Simulation summary

When NbWO5 (I4mm) is calculated with PW91, the volume of the unit cell is 260.1 Å³ and the number of formula units Z is 2.
When O2ScTl (R-3m, rhombohedral) is calculated with r²SCAN+rVV10, the volume of the unit cell (hexagonal axes, 12 atoms) is 172.8 Å³.
When Co7Ag (Fm-3m) is calculated with EAM (force field), the volume of the unit cell is 386.2 Å³ and the number of atoms in the cell is 32.
We ran r2SCAN on LiRu2Si (Fm-3m, cubic) and found that its volume of the unit cell (Z = 4) is 191.4 Å³.
We ran r²SCAN+rVV10 on MnNiS2 (R3m, rhombohedral) and found that its volume of the unit cell (hexagonal axes, 36 atoms) is 570.6 Å³.
We ran r2SCAN on AsBaH (R3m, rhombohedral) and found that its volume of the unit cell (hexagonal axes) is 237.2 Å³ and its number of atoms in the cell is 9.
When Au3Ti6N4 (R3m) is calculated with r2SCAN, the volume of the unit cell (hexagonal axes) is 486.3 Å³, the number of atoms in the cell is 39 and the volume per atom is 12.47 Å³.
We ran GFN1-xTB (tight binding) on C2Si5 (Imma, orthorhombic) and found that its volume of the unit cell (Z = 4) is 559.9 Å³ and its volume per atom is 20.00 Å³.
We ran HSE06 on AuCuPdSn (P-1, triclinic) and found that its volume of the unit cell is 65.59 Å³ and its number of atoms in the cell is 4.
We ran PBE0 on sphalerite (zinc(II) sulfide) and found that its volume of the unit cell (8 atoms) is 159.3 Å³ and its volume per atom is 19.91 Å³.
We ran PBEsol on YVGe (P4/nmm) and found that its volume of the unit cell is 113.1 Å³ and its number of formula units Z is 2.
When C12H24Br8Fe3N24 (P-3, trigonal) is calculated with r²SCAN+rVV10, the volume of the unit cell is 907.4 Å³ and the number of formula units Z is 1.